{"compound": "BaMg₃Pd₂", "space_group": "Cmcm", "method": "DFT (r2SCAN)", "E_above_hull [meV atom⁻¹]": 56, "cohesive energy per atom [eV per atom]": 3.03, "Fermi-level density of states [per eV per atom]": 0.57, "γ_band [mJ/(mol K²)]": 8.04, "volumetric mass density [g cm⁻³]": 5.00}
{"compound": "Ba₃AuIn₂", "space_group": "C2/c", "method": "DFT (r2SCAN)", "E_above_hull [meV atom⁻¹]": 59, "cohesive energy per atom [eV per atom]": 2.98, "Fermi-level density of states [per eV per atom]": 0.64, "γ_band [mJ/(mol K²)]": 9.06, "volumetric mass density [g cm⁻³]": 5.98, "formation enthalpy with spin-orbit coupling [eV per atom]": -0.594}